Formula  Symmetry  Method  Result
Nb2MoCrN4  P-6m2, No. 187  DFT-r2SCAN  unit cell volume (8 atoms) 79.14 Å³
Ba2SrWO6  P2_1/c, No. 14  DFT-HSE06  unit cell volume (Z = 2) 315.8 Å³
Li2SiSe3  Cmc2_1, No. 36  r2SCAN+rVV10  unit cell volume 543.8 Å³; number of atoms in the cell 24; volume per atom 22.66 Å³
Pb5S4Se  I4/mmm, No. 139  PET-OMAD-S (machine-learned potential)  unit cell volume (20 atoms) 525.8 Å³
SrMg6Ag6  Immm  DFT-r2SCAN  unit cell volume 536.6 Å³; number of atoms in the cell 26
WIr2B3  R32, No. 155  DFT-r2SCAN  unit cell volume (hexagonal axes, 18 atoms) 192.4 Å³
Tm3Pt5Al  P-62m, No. 189  DFT-PBE  unit cell volume (Z = 1) 169.7 Å³
Ca2Hg2FeO5  R3m, No. 160  r2SCAN+U  unit cell volume (hexagonal axes, Z = 6) 958.8 Å³; volume per atom 15.98 Å³
Ir3PtSn4  Pmna, No. 53  DFT-r2SCAN  unit cell volume (Z = 2) 314.1 Å³; volume per atom 19.63 Å³
TlPbI3  Pm-3m, No. 221  DFT-r2SCAN  unit cell volume 248.2 Å³; number of atoms in the cell 5
La2CoRuO6  P2_1/c, No. 14  r2SCAN+U  unit cell volume (Z = 2) 250.4 Å³
ScS2  C2/m, No. 12  DFT-r2SCAN  unit cell volume 236.1 Å³; number of atoms in the cell 12
W5MoAl2  P-4m2, No. 115  DFT-HSE06  unit cell volume 121.6 Å³; number of atoms in the cell 8
NbSe3  P2_1/m, No. 11  rev-vdW-DF2  unit cell volume 519.4 Å³; number of atoms in the cell 24
marshite (CuI)  -  HSE06+D3  unit cell volume (Z = 4) 212.2 Å³
Ag2CdSnSe3S  Cm  r2SCAN+rVV10  unit cell volume (16 atoms) 425.8 Å³
MgGeN2  P3m1, No. 156  PBE+D3(BJ)  unit cell volume 49.09 Å³; number of formula units Z 1; volume per atom 12.27 Å³
LaOBr  P4/nmm, No. 129  DFT-r2SCAN  unit cell volume (Z = 2) 131.2 Å³; volume per atom 21.87 Å³
Bi2Se3  Fddd, No. 70  r2SCAN+rVV10  unit cell volume (Z = 16) 2458 Å³
Mn2Ti3O8  C2/m, No. 12  r2SCAN+U  unit cell volume (Z = 2) 295.1 Å³
RbTaB6O12  R3, No. 146  r2SCAN+rVV10  unit cell volume (hexagonal axes, 60 atoms) 754.2 Å³
In8Sn  I4/mmm  DFT-r2SCAN  unit cell volume (18 atoms) 475.2 Å³; volume per atom 26.40 Å³
Ag5CuO2Te  P4/mmm, No. 123  MACE-MPA-0 (machine-learned potential)  unit cell volume (9 atoms) 184.1 Å³
Cs2SnGeI6  P4/m  DFT-PBEsol  unit cell volume 428.7 Å³; number of formula units Z 1